First-principles data

crystal	functional	remark	computed forbidden gap width of the dielectric [eV]
interface between Sc0.8B0.2O1.5 and InGaAs2	dielectric-dependent PBE0	a learned potential made the glass; this method failed its lab check	6.429
interface between La0.9Ba0.1O1.45 and 4H-SiC	dielectric-dependent PBE0	a learned potential made the glass	4.942
interface between HfN0.19O1.71 and 1L MoS2	dielectric-dependent PBE0	a learned potential made the glass; this method failed its lab check	5.295
amorphous Al0.5La0.5O0.91N0.39 on 4H-SiC	dielectric-dependent PBE0	a learned potential made the glass	4.23
amorphous P0.7Hf0.3O2.35 on 4H-SiC	dielectric-dependent PBE0	a learned potential made the glass	8.908
interface between Ta0.6Ti0.4O2.3 and 4H-SiC	dielectric-dependent PBE0	a learned potential made the glass	5.302